Simulation summary

1. Cu2AuGeS4 in I-42m: r²SCAN per-atom electron population of the occupied Ge(4p) states 2.2, per-atom electron population of the occupied S(3p) states 4.7, centroid of the occupied S 3p PDOS (EF = 0) -4.01 eV
2. orthorhombic Sc3FeGa5 in Amm2: r²SCAN per-atom electron population of the occupied Ga(4p) states 2.4, centroid of the occupied Ga 4p PDOS (EF = 0) -3.14 eV
3. La4Pd12As in Im-3m: r²SCAN per-atom electron population of the occupied As(4s) states 1.5, centroid of the occupied As 4s PDOS (EF = 0) -12.40 eV, per-atom electron population of the occupied As(4p) states 3.6, centroid of the occupied As 4p PDOS (EF = 0) -4.44 eV
4. hexagonal Zr6SiBi2 in P-62m: r²SCAN per-atom electron population of the occupied Bi(6p) states 3.6, centroid of the occupied Bi 6p PDOS (EF = 0) -3.82 eV
5. tetragonal Hf2VAuN in P4/mmm: r²SCAN per-atom electron population of the occupied N(2p) states 4.1, centroid of the occupied N 2p PDOS (EF = 0) -5.77 eV
6. monoclinic Bi2ZnVO6 in Cm: r²SCAN+U per-atom electron population of the occupied V(3d) states 3.0, vanadium 3d band centre (filled states only, valence band top at zero) -3.41 eV, per-atom electron population of the occupied O(2p) states 5.0, oxygen 2p band centre (filled states only, valence band top at zero) -3.73 eV
7. rhombohedral HfTa2Fe9 in R-3m: r²SCAN per-atom electron population of the occupied Hf(5d) states 3.1, centroid of the occupied Hf 5d PDOS (EF = 0) -2.64 eV, per-atom electron population of the occupied Ta(5d) states 4.1, centroid of the occupied Ta 5d PDOS (EF = 0) -2.80 eV, per-atom electron population of the occupied Fe(3d) states 6.8, centroid of the occupied Fe 3d PDOS (EF = 0) -2.69 eV
8. monoclinic C9H8MnO6 in P2_1: r²SCAN+rVV10 per-atom electron population of the occupied Mn(3d) states 5.2, manganese 3d band centre (filled states only, valence band top at zero) -1.59 eV, per-atom electron population of the occupied H(1s) states 0.6, hydrogen 1s band centre (filled states only, valence band top at zero) -6.90 eV, per-atom electron population of the occupied C(2p) states 2.5, carbon 2p band centre (filled states only, valence band top at zero) -6.03 eV
9. tetragonal TiTa2Au in P4mm: r²SCAN per-atom electron population of the occupied Ti(3d) states 2.9, centroid of the occupied Ti 3d PDOS (EF = 0) -1.46 eV, per-atom electron population of the occupied Ta(5d) states 4.1, centroid of the occupied Ta 5d PDOS (EF = 0) -1.93 eV, per-atom electron population of the occupied Au(5d) states 9.5, centroid of the occupied Au 5d PDOS (EF = 0) -5.49 eV
10. V2CoPt8 in C2/m: r²SCAN per-atom electron population of the occupied V(3d) states 3.8, centroid of the occupied V 3d PDOS (EF = 0) -2.41 eV, per-atom electron population of the occupied Co(3d) states 7.6, centroid of the occupied Co 3d PDOS (EF = 0) -2.50 eV, per-atom electron population of the occupied Pt(5d) states 8.9, centroid of the occupied Pt 5d PDOS (EF = 0) -3.78 eV
11. Mo3SnN in Pm-3m: r²SCAN per-atom electron population of the occupied Mo(4d) states 5.1, centroid of the occupied Mo 4d PDOS (EF = 0) -2.93 eV, per-atom electron population of the occupied Sn(5s) states 1.2, centroid of the occupied Sn 5s PDOS (EF = 0) -9.17 eV, per-atom electron population of the occupied Sn(5p) states 2.7, centroid of the occupied Sn 5p PDOS (EF = 0) -4.17 eV
12. BaNiSi3 in Cmcm: r²SCAN per-atom electron population of the occupied Ba(5p) states 5.9, centroid of the occupied Ba 5p PDOS (EF = 0) -13.06 eV, per-atom electron population of the occupied Ni(3d) states 8.9, centroid of the occupied Ni 3d PDOS (EF = 0) -2.32 eV, per-atom electron population of the occupied Si(3p) states 3.0, centroid of the occupied Si 3p PDOS (EF = 0) -3.50 eV